DFT results

r²SCAN with HSE06 band edges run on Zn8Se7S (space group F-43m), N on S's site, in the growth that favours it most finished: defect formation energy E^f for a mid-gap Fermi level = 1.63 eV
r²SCAN with HSE06 band edges run on KCuZrS3 (space group Cmcm, no. 63), Cu antisite on the K site (Cu_{K}), in the growth regime where the defect forms most readily finished: defect formation energy E^f for a mid-gap Fermi level = 0.45 eV
r²SCAN+rVV10 with HSE06 band edges run on ordered CdTe0.875Se0.125 (space group F-43m, no. 216), substitutional N on the Te site (N_{Te}), at (0, 0, 0) on Wyckoff site 4a, growth optimized to form this defect finished: defect formation energy E^f for a mid-gap Fermi level = 2.75 eV
r²SCAN with HSE06 band edges run on α-MgAgSb, Mg vacancy (V_{Mg}), in the growth regime where the defect forms most readily finished: defect formation energy E^f for a mid-gap Fermi level = 0.41 eV
r²SCAN with HSE06 band edges run on Ho2Si4CN6 (space group P2_1/c, no. 14), Ho vacancy (V_{Ho}), Wyckoff 4e, fractional coordinates (0.17, 0.07, 0.91), defect formation energy minimized over allowed chemical potentials finished: defect formation energy E^f for a mid-gap Fermi level = 4.19 eV
r²SCAN with HSE06 band edges run on AgZn2GaSe4 (space group I-42m, no. 121), Zn antisite on the Ag site (Zn_{Ag}), in the growth regime where the defect forms most readily finished: defect formation energy E^f for a mid-gap Fermi level = 0.15 eV
r²SCAN with HSE06 band edges run on Bi6HfO8(PO4)2 (space group C2, no. 5), substitutional N on the O site (N_{O}), Wyckoff position 2b at (0, 0.76, 0.5), most favourable chemical potential limit for the defect (remark: further charges may be stable) finished: defect formation energy E^f for a mid-gap Fermi level = 2.71 eV
r²SCAN with HSE06 band edges run on BaAg2MgV2O8 (space group P-3, no. 147), vanadium vacancy (Vac_{V}), chemical potential limit: equilibrium with host decomposition phases finished: defect formation energy E^f for a mid-gap Fermi level = 5.18 eV
r²SCAN with HSE06 band edges run on AlN, substitutional La on the Al site (La_{Al}), in the growth regime where the defect forms most readily (remark: further charges may be stable) finished: defect formation energy E^f for a mid-gap Fermi level = 3.13 eV
r²SCAN with HSE06 band edges run on ordered In1.5Ga0.5O3 (space group R-3, no. 148), substitutional N on the O site (N_{O}), 18f site at (0.02, 0.2, 0.4), most favorable growth conditions for the defect (remark: further charges may be stable) finished: defect formation energy E^f for a mid-gap Fermi level = 2.92 eV
r²SCAN with HSE06 band edges run on Bi2Mg4O9 (space group P-3c1), Sn on Bi's site, in equilibrium with the phases into which the crystal would decompose (remark: further charges may be stable) finished: defect formation energy E^f for a mid-gap Fermi level = 1.49 eV
r²SCAN with HSE06 band edges run on ordered Cd0.5Zn0.5GeP2 (space group I-4, no. 82), substitutional Al on the Ge site (Al_{Ge}), Wyckoff 2d, x = 0, y = 0.5, z = 0.75, most favourable chemical potentials for this defect finished: defect formation energy E^f for a mid-gap Fermi level = 0.03 eV